Calculated properties

When tetragonal Ta-Ru-Rh compound Ta3Ru2Rh in P4/mmm, tetragonal is calculated with r²SCAN, the energy above hull is 70 meV/atom, the cohesive energy is 7.37 eV/atom, the states at Fermi level is 0.62 per eV per atom, the unenhanced Sommerfeld coefficient is 8.76 mJ/(mol K²), the density is 14.86 g/cm³ and the formation energy with spin-orbit coupling is -0.400 eV/atom.
When Cd3InCr8S16 in R3m is calculated with r²SCAN, the energy above hull is 8 meV/atom, the cohesive energy is 3.88 eV/atom, the states at Fermi level is 0.26 per eV per atom, the unenhanced Sommerfeld coefficient is 17.1 mJ/(mol K²) and the density is 4.19 g/cm³.